Computed values

BEEF-vdW run on Zr₂S₄Br₃Cl (space group P1) finished: formation energy from the elements = -1.38 eV atom⁻¹
PBE0 run on α-quartz germanium oxide (space group P3₁21), germanium vacancy (remark: v_Ge can rearrange into a lower defect) finished: (0/−2) thermodynamic transition level above the valence band edge = 3.92 eV
RPA+ on HSE06's orbitals run on zinc(II) oxide, V_O migration, charge state +2 (remark: not checked against measurements) finished: hopping barrier ΔEm for the shortest site-to-site jump (3.21 Å) = 1.64 eV
DFT-r2SCAN run on Li₂SiSSe₂ (space group Imm2) finished: volume = 21.3 A^3/atom
PET-MAD-S 1.6 (machine-learned potential) run on InAuCuZr₃ (space group Pmma), 2 + 2 superlattice finished: formation energy from the elements = -0.33 eV atom⁻¹
PET-OMat-S (machine-learned potential) run on Al₂Cu₃Ti₅ (space group P3m1) (remark: without LO-TO splitting) finished: maximum zone-center phonon frequency (no LO-TO splitting) = 311 cm^-1
r2SCAN+SOC run on Hf₄GePN₂ (space group P-6m2), (11-20) facet, 4.9 Å film finished: vacuum work function = 3.54 eV
DFT (LDA) run on TaSn₂Se₄Te₂ (space group C2/m) finished: N(E) within ~0.2 eV of EF = 0.431 states/eV per atom
DFT-r2SCAN run on Pt45Zn10Sb5N (space group P4/m), no spin finished: formation energy from the elements = -0.27 eV atom⁻¹
DFT-r2SCAN run on Al₃Co₂ (space group P-3m1) finished: volume = 13.3 A^3/atom
DFT-r2SCAN run on In₁₂Ag₇Ba₂ (space group P-6) finished: ρλ along the worst axis = 27.9 ×10⁻¹⁶ Ω m²
r2SCAN+U run on NpPbTl₂I₈ (space group P2/m) finished: energy above the hull (EAH) = 60 meV per atom, theoretical density = 5.42 g cm⁻³
r2SCAN with HSE06 band edges run on BaMg3TiN4 (space group Cm), C on N's site, site 2a at 0.62 0 0.37 finished: photoluminescence linewidth at 300 K for recombination of a conduction-band electron with the defect in charge state 0 = 0.46 eV
r2SCAN+U run on PuK₂Cl₆ (space group C2/m) finished: potassium electric field gradient (Vzz) = -0.83 ×10²¹ V/m², asymmetry parameter η of the K EFG tensor = 0.32, unsigned quadrupole coupling constant (QCC) of K = 1.22 MHz, highest-frequency K NQR line = 0.619 MHz
r2SCAN+rVV10 run on ThAgCsS₃ (space group Cmcm) finished: me* = 1.40 m_e
r2SCAN+U+rVV10 shifted to the HSE06 gap run on RbMnI2Br (space group I4cm) finished: refractive index extrapolated to infinite wavelength = 1.97, electronic part of the relative permittivity (εel) = 3.87, n(589 nm) = 2.04, long-wavelength Δn = 0.105, Δn(589 nm) = 0.135, Abbe number = 17
DFT-PBEsol run on AlGa₂BP₄ (space group P3m1), -1.5% biaxial strain in the (10-10) plane finished: volume = 17.6 A^3/atom
SevenNet-0 (machine-learned potential) run on CdAg₂GeSe₂Te₂ (space group Fmm2) finished: formation energy from the elements = -0.26 eV atom⁻¹
DFT-r2SCAN run on double perovskite MgLaNaTeO₆ (remark: has imaginary modes) finished: most negative phonon frequency = -78 cm^-1, max. phonon frequency = 862 cm^-1, maximum ωLO(Γ) = 861 cm^-1
DFT-r2SCAN run on Fe₂CaP₂ (space group I4/mmm) finished: G-modulus = 40.2 GPa, modulus of elasticity = 98.9 GPa, Poisson ratio (ν) = 0.23, theoretical density = 4.43 g cm⁻³, bulk modulus = 53.3 GPa, A^U = 1.6
r2SCAN+rVV10 run on HfInAuO₅ (space group P2₁) finished: volume = 12.4 A^3/atom
DFT-r2SCAN run on In₂Zn₂Au₄Ca₃ (space group P-3m1) finished: Ca 3d PDOS at EF (states/eV/Ca atom) = 0.42, Au 5d PDOS at EF (states/eV/Au atom) = 0.051, Zn 3d PDOS at EF (states/eV/Zn atom) = 0.004, In 5s PDOS at EF (states/eV/In atom) = 0.057, In 5p PDOS at EF (states/eV/In atom) = 0.48
the study of doping limits (r2SCAN+rVV10, against HSE06's band edges) run on GaIn₂Sb₃ (space group I-4m2) finished: E_CBM − E_pin for n-type doping = -0.60 eV, EF − EV at the p-type doping limit = -0.78 eV, larger of the doping-limit offsets EC − E_lim(n) and E_lim(p) − EV = -0.60 eV
DFT-r2SCAN run on LaRhZn (space group P-62m) finished: per-atom electron population of the occupied Zn(3d) states = 10, DOS-weighted average of E − EF over occupied Zn 3d states = -7.22 eV
DFT-HSE06 run on ZnLuMg (space group P-62m) finished: formation energy from the elements = -0.26 eV atom⁻¹
r2SCAN+U run on BaU4O10 (space group I4/mmm) finished: abs. cross section per particle volume (small sphere in water, 400–700 nm) = 2.8 μm²/μm³, abs. cross section per particle volume (small sphere in water, 700–1350 nm) = 3.5 μm²/μm³
DFT-r2SCAN run on Nb₂HfO₇ (space group Pa-3) finished: lowest zone-center optical phonon frequency (negative if imaginary) = 47.05 cm^-1, mean high-frequency relative permittivity = 3.268, zero-frequency electronic refractive index (directional average) = 1.808, birefringence (ne − no) = 0.000
DFT-HSE06 run on Pd₆BaGe₄ (space group P-6m2), neutral germanium vacancy (9-fold site), 33-atom cell finished: N(E) within ~0.4 eV of EF = 0.328 states/eV per atom
r2SCAN+U run on Li₄MnFe₃B₄O₁₂ (space group P1) finished: mean Li Bader volume = 3.0 Å^3, mean Mn Bader volume = 10.8 Å^3, mean Fe Bader volume = 10.6 Å^3, mean B Bader volume = 1.5 Å^3, mean O Bader volume = 14.6 Å^3
r2SCAN+U+rVV10 run on Bi₂FeO₇Se₂Cl₃ (space group P2₁/m) finished: rms atomic displacement of bismuth per Cartesian direction at 0 K = 0.036 Å, rms atomic displacement of iron per Cartesian direction at 0 K = 0.041 Å, rms atomic displacement of selenium per Cartesian direction at 0 K = 0.038 Å, rms atomic displacement of chlorine per Cartesian direction at 0 K = 0.061 Å, rms atomic displacement of oxygen per Cartesian direction at 0 K = 0.060 Å
DFT-HSE06 run on In₄AsP₃ (space group P-43m), XPS In 3d5/2 signal finished: VBM-referenced binding energy (BE) = 441.17 eV
r2SCAN+U run on Mn2ZrSnO6 (space group R3) finished: phonon free energy at 50 K = 61 meV per atom, phonon free energy at 100 K = 60 meV per atom, phonon free energy at 200 K = 51 meV per atom, phonon free energy at 298 K = 34 meV per atom, phonon free energy at 600 K = -56 meV per atom, phonon free energy at 1000 K = -230 meV per atom